First-principles data

Br6 Tc1 V1 in P4_2/m was studied in r2SCAN+U+rVV10, where its density ρ equals 4.55 g cm⁻³ and its energy relative to the most stable decomposition products equals -17 meV/atom.
Within DFT-r2SCAN, Cu1 Li1 S1 in F-43m is found to have a density ρ of 4.02 g cm⁻³, an energy relative to the most stable decomposition products of 28 meV/atom and a cohesive energy of the solid of 3.64 eV atom⁻¹.
C1 I1 Ta1 in Pmmn was studied in r2SCAN+rVV10, where its density ρ equals 7.77 g cm⁻³, its cohesive energy of the solid equals 6.19 eV atom⁻¹ and its density of states at the Fermi level equals 0.007 per eV per atom.
Within DFT-r2SCAN, O5 Tl1 V2 in P4/n is found to have a density ρ of 4.60 g cm⁻³, an energy relative to the most stable decomposition products of 15 meV/atom and a cohesive energy of the solid of 5.51 eV atom⁻¹.
Co2RhSn3 in Cmmm was studied in DFT-r2SCAN, where its density ρ equals 9.08 g cm⁻³, its energy relative to the most stable decomposition products equals 100 meV/atom, its cohesive energy of the solid equals 4.22 eV atom⁻¹ and its density of states at the Fermi level equals 0.34 per eV per atom.
Within DFT-r2SCAN, Al2 Zn1 Zr1 in P4_2/mmc is found to have a density ρ of 5.23 g cm⁻³, an energy relative to the most stable decomposition products of -15 meV/atom, a cohesive energy of the solid of 4.10 eV atom⁻¹ and a density of states at the Fermi level of 0.24 per eV per atom.
Within DFT-r2SCAN, K2Zr(BO3)2 in R-3m is found to have a density ρ of 3.37 g cm⁻³, an energy relative to the most stable decomposition products of -33 meV/atom and a cohesive energy of the solid of 6.19 eV atom⁻¹.
Ga4 K2 Na6 Ni3 in P-3m1 was studied in r2SCAN+rVV10, where its density ρ equals 2.46 g cm⁻³, its energy relative to the most stable decomposition products equals 51 meV/atom, its cohesive energy of the solid equals 2.52 eV atom⁻¹ and its density of states at the Fermi level equals 0.47 per eV per atom.
CsTlTe in P63mc was studied in DFT-PBE, where its density ρ equals 5.36 g cm⁻³, its energy relative to the most stable decomposition products equals -1 meV/atom and its cohesive energy of the solid equals 2.38 eV atom⁻¹.
Ce2 Ir2 Li2 Mg1 in Cmmm was studied in DFT-r2SCAN, where its density ρ equals 7.37 g cm⁻³, its cohesive energy of the solid equals 4.28 eV atom⁻¹ and its density of states at the Fermi level equals 0.81 per eV per atom.
Within DFT-r2SCAN, B4 Cr1 V1 in R-3m is found to have a density ρ of 5.21 g cm⁻³, a cohesive energy of the solid of 6.04 eV atom⁻¹ and a density of states at the Fermi level of 0.387 per eV per atom.
ordered Mg0.5Zn0.5Se in Pmc2_1 was studied in DFT-r2SCAN, where its density ρ equals 4.19 g cm⁻³, its energy relative to the most stable decomposition products equals 16 meV/atom and its cohesive energy of the solid equals 3.21 eV atom⁻¹.
Ag7 Cr2 F9 in P3 was studied in DFT-r2SCAN, where its density ρ equals 6.45 g cm⁻³, its energy relative to the most stable decomposition products equals 67 meV/atom, its cohesive energy of the solid equals 3.68 eV atom⁻¹ and its density of states at the Fermi level equals 0.05 per eV per atom.
Within DFT-r2SCAN, Na1 Pd1 Si1 in P4/nmm is found to have a density ρ of 4.36 g cm⁻³, an energy relative to the most stable decomposition products of 53 meV/atom, a cohesive energy of the solid of 3.67 eV atom⁻¹ and a density of states at the Fermi level of 0.28 per eV per atom.
Within r2SCAN+U, monoclinic Li2TiO3 is found to have a density ρ of 3.44 g cm⁻³ and an energy relative to the most stable decomposition products of -55 meV/atom. Experimentally, it has a density of 3.42 g/cm³.
Within DFT-r2SCAN, K2 Nb1 O6 Os1 in Fm-3m is found to have a density ρ of 6.20 g cm⁻³, an energy relative to the most stable decomposition products of -2 meV/atom and a cohesive energy of the solid of 5.46 eV atom⁻¹.